rhombohedral InSbSeTe2 [R3m, rhombohedral] by PET-OMat-S+D3(BJ) (machine-learned potential) => unit-cell volume (hexagonal axes) 436.5 Å³, number of atoms in the cell 15
cubic MgPdCuBi [F-43m, cubic] by r2SCAN => volume of the unit cell 289.1 Å³, number of formula units Z 4, volume per atom 18.07 Å³
SrCu4Ag [F-43m] by r2SCAN => unit-cell volume (24 atoms) 384.0 Å³
orthorhombic HfZr2O [Cmmm, orthorhombic] by HSE06 => volume of the unit cell 139.7 Å³, number of formula units Z 2, volume per atom 17.47 Å³
trigonal CoAs2O6 [P-31m, trigonal] by r²SCAN+rVV10 => volume of the conventional unit cell (9 atoms) 87.93 Å³
Ca2Al3InO8 [Pm] by r2SCAN => unit cell volume 157.4 Å³, number of formula units Z 1
TmCd2 [P6/mmm] by r2SCAN => volume of the conventional unit cell 70.05 Å³, number of atoms in the cell 3
monoclinic InGaAlAs3 [Cm, monoclinic] by PET-OMat-S (machine-learned potential) => unit cell volume 305.9 Å³, number of formula units Z 2, volume per atom 25.49 Å³
tetragonal CoNi3 [I4/mmm, tetragonal] by GAM => volume of the unit cell 88.09 Å³, number of atoms in the cell 8
La2AgAl [Fm-3m] by r2SCAN => unit-cell volume 452.3 Å³, number of formula units Z 4
Sr3CaMn3TiO12 [Pma2] by r²SCAN+U => unit cell volume 442.4 Å³, number of formula units Z 2
Cs2NiO3 [C2/c] by r2SCAN => cell volume V 592.3 Å³, number of atoms in the cell 24, volume per atom 24.68 Å³
tetragonal LaHgSi [I41md, tetragonal] by PBEsol => unit cell volume 288.4 Å³, number of formula units Z 4
NiAl [P213] by EAM (force field) => unit-cell volume (8 atoms) 96.16 Å³
KPdCrF6 [P42/mmc] by r²SCAN+U => unit cell volume (Z = 2) 270.2 Å³
CdSeO4 [Cmcm] by r²SCAN+rVV10 => volume of the unit cell 334.3 Å³, number of formula units Z 4
orthorhombic BaCaO2 [Pnma, orthorhombic] by r²SCAN0 => volume of the unit cell 278.6 Å³, number of atoms in the cell 16
monoclinic PrSiS3 [P21/c, monoclinic] by r²SCAN+rVV10 => cell volume 451.2 Å³, number of atoms in the cell 20
monoclinic Cs5NiO4 [P21/c, monoclinic] by r²SCAN+U => unit cell volume (40 atoms) 1040 Å³
tetragonal TiMnAg6 [P4/mmm, tetragonal] by r2SCAN => cell volume 138.7 Å³, number of atoms in the cell 8
triclinic BaCu3PSe5 [P1, triclinic] by r2SCAN => unit cell volume 1912 Å³, number of formula units Z 8, volume per atom 23.90 Å³
orthorhombic Nb2TaMo3 [Cmm2, orthorhombic] by PET-OMAD-S (machine-learned potential) => unit cell volume (12 atoms) 196.8 Å³
tetragonal Ag2InGaS4 [I-42m, tetragonal] by PBEsol => unit cell volume 359.3 Å³, number of formula units Z 2
orthorhombic BaAg2SiS4 [I222, orthorhombic] by PBEsol => unit-cell volume 354.9 Å³, number of atoms in the cell 16, volume per atom 22.18 Å³